{"compound": "Mo2TeS3", "space_group": "Cm", "method": "PET-OMat-S+D3(BJ) (machine-learned potential)", "conventional cell volume (24 atoms) [Å³]": 460.0}